| Formula | Space group | Case | Method | Remark | Result |
|---|---|---|---|---|---|
| Sr₅Ta₅O₁₇ | Pnnm, #58 | - | r²SCAN | - | Sr 4d contribution to N(EF) in states per eV per Sr atom 0.016; Ta 5d contribution to N(EF) in states per eV per Ta atom 0.39; O 2p contribution to N(EF) in states per eV per O atom 0.017 |
| In₇IrVO₈ | F4̄3m, #216 | - | r²SCAN | - | cell volume per atom 16 Å3/atom |
| Tl₃AcU₂Te₆ | C2/m, #12 | - | r2SCAN+rVV10 | - | energy above the ground-state hull 15 meV atom⁻¹; cohesive energy (E_coh) 4.16 eV/atom; ρ 7.78 g/cc; E_form (SOC) -0.937 eV/atom |
| Si₆O₇Cl₁₀ | P2₁/m, #11 | - | HSE | - | calculated direct band gap 7.18 eV; calculated band gap in the presence of spin-orbit coupling 7.07 eV |
| AgZnPS₄ | Pna2₁, #33 | electron carriers | HSE06+SOC | - | maximum power factor per unit relaxation time (PF/τ) at 300 K 11 ×10¹⁰ W/(m K² s); maximum power factor per unit relaxation time (PF/τ) at 600 K 27 ×10¹⁰ W/(m K² s); maximum power factor per unit relaxation time (PF/τ) at 900 K 35 ×10¹⁰ W/(m K² s) |
| TiSn7O16 | Immm | at 600 K | r²SCAN | - | cubic anharmonic force as a percentage of the harmonic force at classical thermal displacements 19; percent 4-phonon contribution to τ⁻¹ of heat-carrying phonons 8 |
| film of P6₃/mmc Mg (0001) on I4/mcm W₂B (101) | - | - | r2SCAN+rVV10 | - | work of separation 2.88 J m-2; minimum interfacial distance 2.36 Å; V_CPD -0.584 eV |
| HfSiO₄ (hafnium silicate) | I4₁/amd, #141 | - | r²SCAN | - | 5d orbital population per Hf atom (occupied states) 1.6; occupied Hf 5d band center relative to the valence band maximum -3.49 eV; 3p orbital population per Si atom (occupied states) 0.8; occupied Si 3p band center relative to the valence band maximum -4.18 eV; 2p orbital population per O atom (occupied states) 5.0; occupied O 2p band center relative to the valence band maximum -2.61 eV |
| RhAsTe | P213 | - | r2SCAN shifted to the HSE06 gap | - | RI (long-wavelength limit) 4.46; ion-clamped dielectric constant 19.9; index of refraction at 589 nm 5.86; direct-transition absorption onset at α = 1 × 10⁴ cm⁻¹ 1.38 eV; calculated onset energy in excess of the band gap Eg 0.36 eV; direct-transition absorption onset at α = 10 × 10⁴ cm⁻¹ 1.60 eV |
| Y₂AgSb₄ | P4̄m2, #115 | - | r2SCAN+rVV10 | - | DOS(EF) (with SOC) 0.40 per eV per atom |
| Ta₅W₅Mo₂ | P4/mmm, #123 | - | r²SCAN | - | r2SCAN electron-phonon resistivity at 300 K in the lowest-resistivity direction 4.27 micro-ohm cm; ratio of the largest to the smallest principal resistivity calculated with r2SCAN 1.61; phonon contribution to the electrical resistivity at 77 K (Ziman formula) 0.67 micro-ohm cm; temperature coefficient of the phonon-limited resistivity at 300 K in r2SCAN 0.368 % per K; Drude relaxation time at 300 K (r2SCAN) 21.8 fs; unscreened plasma frequency ωp from the r²SCAN functional 6.79 eV |
| Y3ScO6 | Ia-3 | N on O's site | r2SCAN with HSE06 band edges | further charges may be stable | no. of unpaired e⁻ (charge +3) 2; no. of unpaired e⁻ (charge +2) 1; no. of unpaired e⁻ (charge 0) 1; no. of unpaired e⁻ (charge -1) 0.00 |
| NiP2O6 | C2/c | (110) surface, ending in half a plane of Ni over Ni and O | r2SCAN+U | - | magnetic moment within the atomic spheres of the uppermost Ni atoms 1.70 Bohr magnetons |
| SnSiSe₃ | P2₁/c, #14 | Se-site F, crystallographic site 4e at (0.51, 0.72, 0.81), synthesis conditions most favoring the defect | r2SCAN+rVV10 with HSE06 band edges | - | formation energy (EF = Eg/2) 1.05 eV |
| cubic diamond (carbon) | - | N–As complex (N_C–As_C) | r²SCAN | - | lowest obtained energy ΔE_min at 2.52 Å defect spacing and charge +2, measured from the closest-pair configuration 0.34 eV; lowest obtained energy ΔE_min at 2.95 Å defect spacing and charge +2, measured from the closest-pair configuration 0.20 eV; lowest obtained energy ΔE_min at 3.56 Å defect spacing and charge +2, measured from the closest-pair configuration 0.07 eV |
| Pt3Si | Pnma | dilute Ag solute | r²SCAN | it replaces Si; with a chemical potential of -2.41 eV for the replaced atom | dissolution energy from the elemental solute 0.42 eV |
| ordered Hf₀.₅Zr₀.₅O₂ | Pc, #7 | Hf-site Y, ordered alloy | r²SCAN | - | (0/-) defect level above the top of the valence band 0.04 eV |
| Fe₂Pd₄Cu₃ | C2/m, #12 | - | r²SCAN | - | shortest Fe–Cu bond length 2.58 Å; shortest Fe–Pd bond length 2.58 Å; shortest Pd–Cu bond length 2.58 Å |
| Ni₈Al₂P | Immm, #71 | - | r²SCAN | - | reflectance at 450 nm 50 %; reflectance at 550 nm 56 %; reflectance at 633 nm 60 %; reflectance at 650 nm 61 % |
| Ta₇V | Pmmm, #47 | +0.8% (100) biaxial strain | GGA-PBEsol | - | cell volume per atom 17 Å3/atom |
| Pa₂MoO₆ | I4/mmm, #139 | - | r²SCAN | - | energy above the ground-state hull 169 meV atom⁻¹; cohesive energy (E_coh) 7.11 eV/atom; ρ 9.90 g/cc; E_form (SOC) -3.192 eV/atom |
| KB₂₁H₁₈ | C2, #5 | electron carriers | HSE06+SOC | - | S (300 K, doping 1e+18 cm⁻³) -686 μV/K; S (300 K, doping 1e+19 cm⁻³) -487 μV/K; S (300 K, doping 1e+20 cm⁻³) -288 μV/K; S (300 K, doping 1e+21 cm⁻³) -77 μV/K |
| LiZrNiAl | F4̄3m, #216 | - | HSE | - | calculated VBM–CBM gap 1.1 eV |
| BiTeSe | C2/m, #12 | - | HSE06+SOC | - | relaxation-time-normalized electrical conductivity of the undoped crystal at 300 K 0.0025 ×10¹⁸ per Ω m s; relaxation-time-normalized electrical conductivity of the undoped crystal at 600 K 0.22 ×10¹⁸ per Ω m s; relaxation-time-normalized electrical conductivity of the undoped crystal at 900 K 1.3 ×10¹⁸ per Ω m s |
| MgMn₂Ni₉ | P4/mmm, #123 | - | r²SCAN | - | magnitude of the Mn quadrupole coupling constant 1.73 MHz; highest NQR transition frequency for Mn 0.519 MHz |
| Ga₂TeS₂ | Cc, #9 | Te-site F, growth conditions giving the lowest defect formation energy | r2SCAN+rVV10 with HSE06 band edges | - | formation energy (EF = Eg/2) 1.26 eV |
| RbAgPbCl₄ | P2₁/m, #11 | - | r2SCAN+rVV10 | - | energy above the ground-state hull 67 meV atom⁻¹; cohesive energy (E_coh) 3.19 eV/atom; ρ 4.58 g/cc; E_form (SOC) -1.380 eV/atom |
| Zr₆PtZn | I4/mmm, #139 | - | r²SCAN | - | C11 143 GPa; C12 94.0 GPa; C13 101 GPa; C33 140 GPa; C44 63.4 GPa; C66 61.2 GPa |
| Hf₆CoPt₂ | Amm2, #38 | - | r²SCAN | - | ΔHf -0.6 eV/atom |
| NbSbO4 | Pna21 | - | r²SCAN | - | largest electro-optic tensor element rij 15.7 pm/V; largest EO figure of merit n³r 212 pm/V; highest n³r normalized by the relative permittivity in the field direction 2.53 pm/V |
| Ag₂HgSiTeS₃ | Cm, #8 | - | r2SCAN+rVV10 | - | net magnetic moment μ 0.0 μB/atom |
| C₃₈H₂₄Co₂N₆O₁₀ | P1̄, #2 | - | r2SCAN+rVV10 shifted to the HSE06 gap | - | refractive index at 589 nm in a direction 25° from the a axis 1.56; principal refractive index at 589 nm (30° from b) 1.95; refractive index at 589 nm at 55° to the c axis 2.10 |